Calculated properties

the study of adsorption in HSE06+D4 (starting from r2SCAN's structures) predicts that a (110) slab of KCuO in I4/mmm, no. 139 has an E_ads of CO (HSE06+D4) of -1.26 eV.

r2SCAN+rVV10 gives Ca7Bi3N2 in I4/mmm, no. 139 a 3d-projected local density of states at the Fermi level per eV per calcium atom of 0.10, a 6s-projected local density of states at the Fermi level per eV per bismuth atom of 0.003, a 6p-projected local density of states at the Fermi level per eV per bismuth atom of 0.58 and a 2p-projected local density of states at the Fermi level per eV per nitrogen atom of 0.35.

r²SCAN gives Li2Al2Se3Te in C2, no. 5 a relative permittivity εr (electronic contribution, averaged over directions) of 4.865 and an isotropically averaged refractive index n(λ → ∞) of 2.206.

r2SCAN+rVV10 predicts that InSb2Te4 in Cmcm, no. 63 has a volume-normalised absorption cross-section of a small spherical particle in water over 400–700 nm of 9.9 μm²/μm³ and a volume-normalised absorption cross-section of a small spherical particle in water over 700–1350 nm of 2.9 μm²/μm³.

r2SCAN+rVV10 predicts that NaCl-type lutetium bismuthide has a mean Lu Bader volume of 16.8 Å3 and a mean Bi Bader volume of 41.8 Å3.

r²SCAN gives Zr2VRh in P4/mmm, no. 123 a lightness in the CIE L*a*b* color space of 78, an a* of 1, a CIELAB b* of 7 and a chroma C* of 7.

r²SCAN gives Y4Ru3Pt in Pmmm, no. 47 an unscreened Drude plasma energy of 5.60 eV, a minimum principal-axis bare plasma energy ħω_p,min of 5.10 eV, a lowest volume plasmon energy Ep of 11.45 eV, a plasmonic figure of merit −ε′/ε″ at 633 nm of 0.33, a solar absorptance of an opaque sample of 41 % and a luminous transmittance of a 10 nm thick film of 37 %.

r²SCAN predicts that HfMoCr in Imma, no. 74 has a number of electrons in occupied 5d states per Hf atom of 2.9, an occupied Hf 5d band center relative to the Fermi level of -1.74 eV, a number of electrons in occupied 4d states per Mo atom of 5.3, an occupied Mo 4d band center relative to the Fermi level of -2.25 eV, a number of electrons in occupied 3d states per Cr atom of 5.0 and an occupied Cr 3d band center relative to the Fermi level of -1.84 eV.

r²SCAN gives Fe_{i} in MgTa2N4 in Cmcm, no. 63 (remark: may include the filling of a band) a binding energy Eb of one inserted Fe atom of -1.92 eV.

r2SCAN+rVV10 predicts that C10H26Cl2MgN6O8 in P-1, no. 2 has a principal component of the electric field gradient at the magnesium site of 0.28 ×10²¹ V/m², a Mg quadrupolar asymmetry parameter ηQ of 0.59, a magnitude of the Mg quadrupole coupling constant of 1.34 MHz, a highest Mg NQR frequency of 0.380 MHz, a principal component of the electric field gradient at the chlorine site of 2.07 ×10²¹ V/m² and a Cl quadrupolar asymmetry parameter ηQ of 0.87.

r2SCAN+rVV10 gives stannite Cu2ZnGeTe4 (T = 300 K) a Λ_median of heat-carrying phonons of 140 nm, a thermal-conductivity-weighted median phonon group velocity of 2.0 km s⁻¹ and a median relaxation time of heat-carrying phonons of 77 ps.

r2SCAN+rVV10 predicts that TlBaPuCl6 in P-31c, no. 163 has a distance to the convex hull of 111 meV per atom, a cohesive energy of 4.10 eV/atom, a mass density of 4.29 g/cm³ and an energy of formation including the spin-orbit interaction of -2.272 eV/atom.

r²SCAN gives BeSi4O9 in Aem2, no. 39 a bulk modulus K of 57 GPa.

HSE06+D3 predicts that C15 ZrZn2 in Fd-3m, no. 227 has a Debye temperature of 435 K. As measured, it has a Debye temperature of 327 K (cubic Laves, MgCu2 type, calorimetric, low-temperature heat capacity).

a learned potential, on slabs that it relaxed and DFT didn't predicts that KY2Ge2Te2 in R-3m, no. 166 has an area-weighted surface energy of the Wulff shape (MLIP-relaxed slabs, no DFT relaxation) of 0.53 J m⁻², an area fraction of the dominant facet family in the Wulff shape (MLIP-relaxed slabs, no DFT relaxation) of 58 %, a flatness of the equilibrium crystal shape from slabs relaxed with a machine-learning potential rather than DFT of 1.12, an elongation of the Wulff polyhedron based on surface slabs relaxed by a machine-learned force field instead of DFT of 1 and a Wulff shape sphericity (MLIP-relaxed slabs, no DFT relaxation) of 0.90.

r2SCAN+rVV10 predicts that a (010) slab of germanium diselenide in Ibam, no. 72 (Se-terminated, with Ge beneath) has a directionally averaged tensile surface stress of 0.0 N/m.

r²SCAN gives Pt5CdP in P4/mmm a lightness in the CIE L*a*b* color space of 83, an a* of -1, a CIELAB b* of 1 and a chroma C* of 2.

HSE gives ZnGa2SnAs4 in I-42m, no. 121 a theoretical smallest direct gap of 0.91 eV, a mass density of 5.35 g/cm³ and an energy relative to competing phases of 6 meV per atom.

r2SCAN+rVV10 predicts that La8GeP3Te4 in R-3m has an energy width ΔE of the hyperbolic window of 0.00 eV and an average imaginary part of the interband relative permittivity (800–2500 nm) of 3.4.

WC predicts that NbNi4 in R-3m, no. 166 has a net magnetic moment μ of 0.36 Bohr magnetons per atom.

AFQMC on cohesion (with the RPA's size correction) gives MgZnO2 in P3m1 a cohesive energy from auxiliary-field quantum Monte Carlo of 4.45 eV/atom and a proportion of the cohesion energy arising from correlation effects of 34 %.

r2SCAN+rVV10 gives the (010) surface of Tl4Ta2S11 in P-1 (ending in S over Tl (out of TlS), S, S, S (out of TlS), Ta and S, from the bulk band edges) a surface IP of 5.08 eV.

r²SCAN gives Sr2Pd6Sb in C2/m, no. 12 a free-carrier plasma frequency of 3.75 eV, a root mean square (RMS) electron velocity on the Fermi surface of 4.67 ×10⁵ m/s, a product of resistivity and mean free path of 17.7 ×10⁻¹⁶ Ω m², a min. plasma freq. of 3.26 eV, a maximum plasma energy ħω_p of 4.48 eV and a best-axis ρλ of 13.0 ×10⁻¹⁶ Ω m².

GGA-PBEsol gives NdTlSe2 in R-3m, no. 166 (remark: not the ground state) a cell volume per atom of 29.2 Å³ per atom.